Simulation summary

tetragonal AuAgHf4 (P4/mmm, #123)
functional: r2SCAN
formation energy: -0.3 eV/atom

Ce3(BO3)2Cl3 (P63/m)
functional: r2SCAN+U
formation energy: -3.2 eV/atom

monoclinic CsSeO2F (P2_1/m, #11)
functional: r2SCAN+rVV10
formation energy: -1.7 eV/atom

tetragonal NiPdNbTa (P4mm, #99)
functional: OFR2
formation energy: -0.3 eV/atom

Ag6SiO4(SeO4) (I41/amd)
functional: r2SCAN
formation energy: -0.9 eV/atom

Hg2PbTe3 (Cmc21)
functional: OFR2
remark: doubtful: it includes the strain energy of another functional's geometry
formation energy: -0.2 eV/atom

orthorhombic Pt2Ni3Fe3 (Pmmm, #47)
functional: r2SCAN
formation energy: -0.2 eV/atom

hexagonal Zn4V3 (P6/mmm, #191)
functional: r2SCAN
formation energy: 0.2 eV/atom